First-principles data

compound & symmetry & functional & result \\
\hline
CeOCl & P4/nmm & r2SCAN+U & cell volume V (Z = 2) 114.7 Å³; volume per atom 19.12 Å³ \\
BaPaReN4 & P4/nmm & r2SCAN+rVV10 & cell volume V 202.0 Å³; number of atoms in the cell 14; volume per atom 14.43 Å³ \\
ScV$_2$O$_4$ & I4$_1$/amd & DFT-r2SCAN & cell volume V (Z = 4) 315.0 Å³ \\
witherite (BaCO$_3$) & - & DFT-HSE06 & cell volume V (20 atoms) 308.6 Å³ \\
Na$_2$Cr$_2$O$_7$ & P-1 & DFT-r2SCAN & cell volume V (Z = 2) 305.1 Å³; volume per atom 13.87 Å³ \\
Y3Pt2NiGa3 & P-62m & DFT-PBEsol & cell volume V (Z = 1) 166.5 Å³ \\
Sb4Te & C2/m & r2SCAN+D4 & cell volume V 639.8 Å³; number of formula units Z 4; volume per atom 31.99 Å³ \\
olivine-type Mn2SiS4 & Pnma & HSEsol & cell volume V (Z = 4) 543.2 Å³ \\